DFT results

MoSeTe (P6₃mc, hexagonal) by rVV10 → unit cell volume (6 atoms) 141.0 Å³
titanium osmium silicide Ti₆OsSi (Pm-3, cubic) by r2SCAN → unit cell volume (Z = 1) 125.7 Å³
arsenic triselenide (C2/m, monoclinic) by PBE+D4 → unit cell volume (20 atoms) 461.2 Å³
Bi₄GeTe₇ (P-3m1, trigonal) by r2SCAN+rVV10 → unit cell volume 402.1 Å³, number of formula units Z 1
half-Heusler MgCuSb (F-43m, cubic) by PET-OMat-S (machine-learned potential) → unit cell volume 242.2 Å³, number of atoms in the cell 12, volume per atom 20.18 Å³
titanium niobium nitride TiNbN₂ (Pmm2, orthorhombic) by rev-vdW-DF2 → unit cell volume 41.54 Å³, number of atoms in the cell 4
Y₂NH₃ (Pn-3m, cubic) by r2SCAN → unit cell volume 148.4 Å³, number of formula units Z 2, volume per atom 12.37 Å³
titanium indium aluminum carbide Ti₄InAlC₂ (P-6m2, hexagonal) by PBEsol → unit cell volume 113.2 Å³, number of formula units Z 1
K₂As₂SnS₆ (P-3, trigonal) by SevenNet-0 (machine-learned potential) (remark: doubtful) → unit cell volume (Z = 1) 301.2 Å³, volume per atom 27.38 Å³
titanium vanadium oxide Ti₃VO₈ (Cm, monoclinic) by PET-OMat-S (machine-learned potential) → unit cell volume 293.1 Å³, number of atoms in the cell 24
TiSTe (P-3m1, trigonal) by optB88-vdW → unit cell volume 140.5 Å³, number of formula units Z 2, volume per atom 23.41 Å³
indium vanadium oxide InVO₂ (R-3m, rhombohedral) by HSE03 → unit cell volume (hexagonal axes, Z = 3) 155.5 Å³